Calculated properties

Within DFT-r2SCAN, rhombohedral Cr3RhS6 (R-3) is found to have a modulus of rigidity (G) of 56.4 GPa, a Young's modulus of 138 GPa, a ν of 0.22, a D_calc of 4.38 g/cm3, a bulk modulus B of 82.4 GPa and a universal anisotropic index of 0.18.
Se0.65Ge0.35 glass was studied in r²SCAN+rVV10 (remark: a learned potential made the glass), where its material density equals 4.23 g/cm3.
tetragonal LaOS2Sn (P4/nmm) was studied in DFT-r2SCAN (remark: has imaginary modes; without LO-TO splitting), where its highest-frequency Γ mode without LO–TO splitting equals 501 1/cm.
Within r²SCAN with spin–orbit coupling, electrons in Na2SeO4 (Fddd) is found to have a thermopower at 300 K for a doping level of 1e+18 cm⁻³ of -412 uV/K, a thermopower at 300 K for a doping level of 1e+19 cm⁻³ of -221 uV/K and a thermopower at 300 K for a doping level of 1e+20 cm⁻³ of -73 uV/K.
tetragonal AgIrZr4 (P4/mmm) was studied in DFT-r2SCAN, where its formation energy per atom equals -0.38 eV/atom.
The hydrogen interstitial in orthorhombic Nb2O7SiSr2 (Pca21) was studied in r²SCAN, against HSE06's band edges, where its formation energy of H_i⁺ at the VBM equals 1.48 eV.
Within HSE06+BSE, monoclinic C4H6 (C2/m) is found to have an electron–hole binding energy of the lowest direct excitonic state of 2.237 eV, an energy of the first bright exciton of 4.287 eV and a RI at 589 nm (incl. excitons) of 1.742.
Within DFT-HSE06, rhombohedral BaFNSr (R3m) is found to have a theoretical lowest direct band-gap energy E_dir of 3.056 eV.